Formula & Space group & Theory & Result \\
\hline
K3SbO3 & P213 & r²SCAN & electric field gradient V$_{zz}$ at Sb -28.0 ×10²¹ V/m²; electric field gradient asymmetry η at the antimony nucleus 0.00; absolute value of the nuclear quadrupole coupling constant of antimony 368 MHz; highest Sb NQR frequency 110 MHz; electric field gradient V$_{zz}$ at O 7.59 ×10²¹ V/m²; electric field gradient asymmetry η at the oxygen nucleus 0.15 \\
C$_4$H$_8$AgNO$_3$S$_2$ & P2$_1$/c, no. 14 & r2SCAN+rVV10 & electric field gradient V$_{zz}$ at Ag -15.4 ×10²¹ V/m²; electric field gradient asymmetry η at the silver nucleus 0.12; electric field gradient V$_{zz}$ at N 0.47 ×10²¹ V/m²; electric field gradient asymmetry η at the nitrogen nucleus 0.71; absolute value of the nuclear quadrupole coupling constant of nitrogen 0.234 MHz; highest N NQR frequency 0.217 MHz \\
AgSn$_2$GeAs$_4$ & I$\bar{4}$2m, no. 121 & r2SCAN+rVV10 & electric field gradient V$_{zz}$ at Ag 4.32 ×10²¹ V/m²; electric field gradient asymmetry η at the silver nucleus 0.00; electric field gradient V$_{zz}$ at Sn -0.84 ×10²¹ V/m²; electric field gradient asymmetry η at the tin nucleus 0.00; electric field gradient V$_{zz}$ at Ge 1.00 ×10²¹ V/m²; electric field gradient asymmetry η at the germanium nucleus 0.00 \\
K$_2$MoBr$_5$Cl & C2, no. 5 & r2SCAN+U+rVV10 & electric field gradient V$_{zz}$ at Mo -13.2 ×10²¹ V/m²; electric field gradient asymmetry η at the molybdenum nucleus 0.20; absolute value of the nuclear quadrupole coupling constant of molybdenum 7.02 MHz; highest Mo NQR frequency 2.09 MHz; electric field gradient V$_{zz}$ at Cl 10.2 ×10²¹ V/m²; electric field gradient asymmetry η at the chlorine nucleus 0.65 \\
Ta2Rh5Ge & Pbam & r²SCAN & electric field gradient V$_{zz}$ at Ta -7.05 ×10²¹ V/m²; electric field gradient asymmetry η at the tantalum nucleus 0.27; absolute value of the nuclear quadrupole coupling constant of tantalum 541 MHz; highest Ta NQR frequency 115 MHz; electric field gradient V$_{zz}$ at Ge 6.80 ×10²¹ V/m²; electric field gradient asymmetry η at the germanium nucleus 0.53 \\
RbFeNbTe3 & P21/m & r2SCAN+rVV10 & electric field gradient V$_{zz}$ at Nb -4.59 ×10²¹ V/m²; electric field gradient asymmetry η at the niobium nucleus 0.46; absolute value of the nuclear quadrupole coupling constant of niobium 35.5 MHz; highest Nb NQR frequency 5.81 MHz \\
LaCu2AlS4 & I222 & r²SCAN & electric field gradient V$_{zz}$ at S -3.22 ×10²¹ V/m²; electric field gradient asymmetry η at the sulfur nucleus 0.67; absolute value of the nuclear quadrupole coupling constant of sulfur 5.40 MHz; highest S NQR frequency 2.90 MHz \\
C$_8$H$_{10}$N$_2$O$_7$S & P$\bar{1}$, no. 2 & r2SCAN+rVV10 & electric field gradient V$_{zz}$ at S -2.29 ×10²¹ V/m²; electric field gradient asymmetry η at the sulfur nucleus 0.48; absolute value of the nuclear quadrupole coupling constant of sulfur 3.84 MHz; highest S NQR frequency 1.99 MHz \\
Mn(HSO$_4$)$_2$·H$_2$O & P2$_1$/c, no. 14 & r2SCAN+U+rVV10 & electric field gradient V$_{zz}$ at Mn -1.06 ×10²¹ V/m²; electric field gradient asymmetry η at the manganese nucleus 0.36; absolute value of the nuclear quadrupole coupling constant of manganese 8.47 MHz; highest Mn NQR frequency 2.48 MHz \\
RbInTe & Cmcm, no. 63 & r2SCAN+rVV10 & electric field gradient V$_{zz}$ at Rb 1.76 ×10²¹ V/m²; electric field gradient asymmetry η at the rubidium nucleus 0.86; absolute value of the nuclear quadrupole coupling constant of rubidium 5.69 MHz; highest Rb NQR frequency 3.18 MHz; electric field gradient V$_{zz}$ at In -14.9 ×10²¹ V/m²; electric field gradient asymmetry η at the indium nucleus 0.59 \\
ordered Cs$_{1.5}$Rb$_{0.5}$CdSn & Pm, no. 6 & r²SCAN & electric field gradient V$_{zz}$ at Rb -1.80 ×10²¹ V/m²; electric field gradient asymmetry η at the rubidium nucleus 0.51; absolute value of the nuclear quadrupole coupling constant of rubidium 5.82 MHz; highest Rb NQR frequency 3.03 MHz; electric field gradient V$_{zz}$ at Cd -24.9 ×10²¹ V/m²; electric field gradient asymmetry η at the cadmium nucleus 0.28 \\
Y$_3$CuSiS$_7$ & P6$_3$, no. 173 & r²SCAN & electric field gradient V$_{zz}$ at Y -5.34 ×10²¹ V/m²; electric field gradient asymmetry η at the yttrium nucleus 0.75; electric field gradient V$_{zz}$ at Cu 9.13 ×10²¹ V/m²; electric field gradient asymmetry η at the copper nucleus 0.00; absolute value of the nuclear quadrupole coupling constant of copper 48.6 MHz; highest Cu NQR frequency 24.3 MHz \\
Y$_5$Ir$_4$Zn & P4/mmm, no. 123 & r²SCAN & electric field gradient V$_{zz}$ at Zn 3.75 ×10²¹ V/m²; electric field gradient asymmetry η at the zinc nucleus 0.00; absolute value of the nuclear quadrupole coupling constant of zinc 11.1 MHz; highest Zn NQR frequency 3.32 MHz \\
Ba$_6$Se$_3$I$_2$ & C2/m, no. 12 & r2SCAN+rVV10 & electric field gradient V$_{zz}$ at I 0.78 ×10²¹ V/m²; electric field gradient asymmetry η at the iodine nucleus 0.03; absolute value of the nuclear quadrupole coupling constant of iodine 13.0 MHz; highest I NQR frequency 3.89 MHz \\
Cs$_2$OsO$_2$Cl$_4$ & I4/mmm, no. 139 & r2SCAN+rVV10 & electric field gradient V$_{zz}$ at Cs -5.48 ×10²¹ V/m²; electric field gradient asymmetry η at the cesium nucleus 0.00; absolute value of the nuclear quadrupole coupling constant of cesium 0.454 MHz; highest Cs NQR frequency 0.097 MHz; electric field gradient V$_{zz}$ at O -8.73 ×10²¹ V/m²; electric field gradient asymmetry η at the oxygen nucleus 0.00 \\
Ca$_2$Rh$_3$P$_2$ & C2/m, no. 12 & r²SCAN & electric field gradient V$_{zz}$ at Ca 2.27 ×10²¹ V/m²; electric field gradient asymmetry η at the calcium nucleus 0.78; absolute value of the nuclear quadrupole coupling constant of calcium 2.24 MHz; highest Ca NQR frequency 0.448 MHz; electric field gradient V$_{zz}$ at P -1.68 ×10²¹ V/m²; electric field gradient asymmetry η at the phosphorus nucleus 0.38 \\